amorphous Si91Zr9 oxynitride with 39% N | r2SCAN+rVV10 (remark: a learned potential made the glass; this method failed its lab check; its conductivities tend to be low) | Allen-Feldman thermal conductivity at 300 K 0.981 W m-1 K-1 | thermal diffusivity (300 K) 0.520 mm²/s
amorphous Al56Si23Ca21 oxide | r2SCAN+rVV10 (remark: a learned potential made the glass; this method failed its lab check; its conductivities tend to be low) | Allen-Feldman thermal conductivity at 300 K 1.03 W m-1 K-1 | thermal diffusivity (300 K) 0.485 mm²/s
amorphous Al76B18Si6 oxide | r2SCAN+rVV10 (remark: a learned potential made the glass; this method failed its lab check; its conductivities tend to be low) | Allen-Feldman thermal conductivity at 300 K 1.31 W m-1 K-1 | thermal diffusivity (300 K) 0.551 mm²/s
amorphous (Ta2O5)0.367(Al2O3)0.3(HfO2)0.217(SiO2)0.117 | r2SCAN+rVV10 (remark: a learned potential made the glass; this method failed its lab check; its conductivities tend to be low) | Allen-Feldman thermal conductivity at 300 K 0.715 W m-1 K-1 | thermal diffusivity (300 K) 0.324 mm²/s